Simulation summary

Q: What does r2SCAN with HSE06 band edges give for a Ge vacancy (VGe) in trigonal germanium nitride (P31c, no. 159) (equilibrated with the material's decomposition phases, lattice site 6c (0.09, 0.83, 0.3)) (remark: further charges may be stable)?
A: The formation energy at the VBM for charge state +2 is 4.65 eV, the formation energy at the VBM for charge state +1 is 5.68 eV, the formation energy at the VBM for charge state 0 is 6.55 eV, the formation energy at the VBM for charge state -1 is 9.20 eV, the formation energy at the VBM for charge state -2 is 12.00 eV and the formation energy at the VBM for charge state -3 is 14.90 eV.

Q: What does DFT (r2SCAN) give for the (1 1 1) surface plane of cubic niobium monoxide (Pm-3m, no. 221) (a half-occupied layer of O termination above Nb)?
A: The half the trace of the surface stress tensor (tensile positive) is -1.0 N/m.

Q: What does DFT (r2SCAN) give for monoclinic TiNb3Mo (Cm, no. 8)?
A: The magnitude of CQ(Mo) is 1.32 MHz and the highest pure quadrupole resonance frequency of molybdenum is 0.369 MHz.

Task: estimate the r2SCAN+rVV10 result for La6MnSb2 (P-62m).
Answer: average Bader charge of La 0.88 e, average Bader charge of Mn -1.64 e and average Bader charge of Sb -1.83 e

Q: What does r2SCAN+rVV10 give for Pca21 ZrO2(110) on Fm-3m Ag(110) (remark: an idealized interface; this method failed its lab check)?
A: The high-frequency (clamped-ion) inverse interface capacitance is 1.5 m²/F and the interface contribution to EOT (frozen ions) is 0.5 angstrom.

Q: What does r2SCAN with HSE06 band edges give for a N-for-O substitution (NO) in monoclinic strontium gallate (P21/c, no. 14) (crystallographic site 4e at (0.15, 0.24, 0.08), synthesis conditions most favoring the defect)?
A: The formation energy for EF in the middle of the band gap is 2.29 eV.

Task: estimate the DFT (r2SCAN) result for the (0 0 1) surface plane of tetragonal YRu2P2 (I4/mmm, no. 139) (a half-occupied layer of Y termination above P).
Answer: electron work function 2.6 eV

Q: What does DFT (r2SCAN) give for TcRu3 (P63/mmc)?
A: The colour parameter L* is 86, the CIELAB a* is -2, the color parameter b* is -3 and the CIELAB chroma C* is 3.

Task: estimate the DFT (r2SCAN) result for rhombohedral Fe2Co4AlSi (R-3m, no. 166).
Answer: maximum ρλ over the transport axes 18.6 ×10⁻¹⁶ Ω m² and transport spin polarisation 100 %

Task: estimate the hybrid DFT (HSE06) result for orthorhombic ZnSiAsP (I212121, no. 24).
Answer: lattice thermal conductivity (LTC) along the highest-LTC direction, HSE06-BTE, 300 K 20.29 W/m-K and κL enhancement of the isotopically pure crystal over natural abundance at 300 K in HSE06 3.36 %

Q: What does DFT (PBEsol) give for K2SnNbO6 (Fm-3m)?
A: The cell volume per atom is 13 A^3/atom.

Task: estimate the DFT (PBEsol) result for hexagonal Ti4AuInN2 (P-6m2, no. 187).
Answer: lowest ω_opt(Γ) (< 0 if imaginary) 67.29 cm-1, phonon-limited basal-plane resistivity at 300 K 38.56 μΩ·cm, phonon contribution to the c-axis resistivity at 300 K 60.78 μΩ·cm, e-ph coupling constant 0.391 and electron mean free path (EMFP) at 300 K 4.933 nm

Task: estimate the r2SCANh, of the electrons alone, at long wavelengths result for LiZnTaO4 (Imma).
Answer: birefringence Δn 0.203 and index of refraction 1.980

Q: What does r2SCAN+rVV10 with HSE06 band edges give for the cubic Ba2MgWO6(111)/hexagonal ScAl3C3(0001) heterojunction?
A: The hole barrier from Ba2MgWO6 into ScAl3C3 is -4.09 eV and the electron barrier from ScAl3C3 into Ba2MgWO6 is -0.528 eV.

Task: estimate the HSE06+D3 result for monoclinic Sn3SiS4Se4 (P2/m, no. 10) ((100) plane strained biaxially by -0.75%).
Answer: calculated min. direct gap 1.775 eV, strain energy per atom 1.413 meV per atom and mean biaxial stress (tension positive) -1.226 GPa

Q: What does DFT (r2SCAN) give for rhombohedral CrPt2Sn4 (R-3m, no. 166)?
A: The ΔHf is -0.4 eV atom⁻¹.

Q: What does hybrid DFT (HSE06) give for monoclinic MnPuCl5 (C2/c, no. 15)?
A: The calculated energy band gap is 3.3 eV.

Q: What does r2SCAN with HSE06 band edges give for a Mg-for-Ga substitution (MgGa) in CuAu-ordered GaAlN2 (P-4m2, no. 115) (growth conditions most conducive to defect formation) (remark: further charges may be stable)?
A: The formation energy at the VBM for charge state 0 is 2.16 eV and the formation energy at the VBM for charge state -1 is 2.97 eV.

Q: What does PBEsol+DMFT give for the (11-20) surface plane of hexagonal IrCo (P-6m2, no. 187) (5.3 Å thick)?
A: The calculated energy band gap is 0.0 eV.

Task: estimate the DFT (r2SCAN) result for rhombohedral MnGa (R-3m, no. 166).
Answer: average Bader charge of Mn 0.27 e and average Bader charge of Ga -0.27 e

Q: What does DFT (r2SCAN) give for Cu(BF4)F (C2/c)?
A: The Cu phonon band center is 203 cm-1, the B phonon band center is 895 cm-1 and the F phonon band center is 349 cm-1.

Q: What does HSE03 give for orthorhombic Rb2V2Br5Cl (Amm2, no. 38) (remark: not the ground state)?
A: The largest atomic spin magnetic moment is 2.640 μ_B and the formation energy referenced to the P63/mmc phases of RbVBr3 and RbVCl3 is 1.655 meV per atom.

Q: What does DFT (r2SCAN) give for rhombohedral BaRh2Cu (R3m, no. 160)?
A: The maximum ρλ over the transport axes is 324 ×10⁻¹⁶ Ω m².

Q: What does r2SCAN+SOC give for rhombohedral KCu2AsBr6 (R-3, no. 148)?
A: The spin splitting of the valence band is 0.00 meV, the α (VB spin splitting) is 0.00 eV Å, the spin splitting ΔCB is 0.00 meV and the conduction-band spin-splitting constant α is 0.00 eV Å.

Q: What does G0W0@r2SCAN (with r2SCAN's spin-orbit coupling added) give for zinc-blende GeC (F-43m)?
A: The calculated min. direct gap (G0W0, incl. SOC) is 4.61 eV and the calculated G0W0+SOC direct–fundamental gap difference is 2.05 eV.

Q: What does DFT (r2SCAN) give for tetragonal IrPdP (P4/nmm, no. 129)?
A: The reflectivity for light of wavelength 450 nm is 49 %, the reflectivity for light of wavelength 550 nm is 46 %, the reflectivity for light of wavelength 633 nm is 54 % and the reflectivity for light of wavelength 650 nm is 55 %.

Task: estimate the DFT (r2SCAN) result for a random alloy of Sc5Si0.75Sn2.25 (P63/mcm).
Answer: mixing enthalpy 15.6 meV per atom, interaction parameter Ω 0.222 eV per shared site, mass per unit volume 4.74 g/cm^3 and excess volume relative to Vegard's law 0.2 %

Q: What does DFT (r2SCAN) give for tetragonal Ag4Zn3Ga (P4/mmm, no. 123)?
A: The real part of the relative permittivity at 633 nm is -20 and the imaginary permittivity ε″ at 633 nm is 15.

Q: What does DFT (r2SCAN) give for tetragonal TiAuGa2 (P4/mmm, no. 123)?
A: The density of electronic states at εF is 0.46 per eV per atom.

Task: estimate the DFT (r2SCAN) result for rhombohedral CaAg2Au9 (R-3m, no. 166).
Answer: real part of the relative permittivity at 633 nm -12 and imaginary permittivity ε″ at 633 nm 13

Task: estimate the optB86b-vdW result for trigonal TiMo3S6Te2 (P3m1, no. 156).
Answer: calculated energy band gap 0.0 eV

Task: estimate the r2SCAN+rVV10 result for Rb8O3I2 (C2/m).
Answer: energy above hull (E_hull) 54 meV per atom, atomization energy per atom 2.67 eV atom⁻¹, mass per unit volume 3.29 g/cm^3 and formation energy E_f calculated with spin–orbit coupling (SOC) -1.276 eV atom⁻¹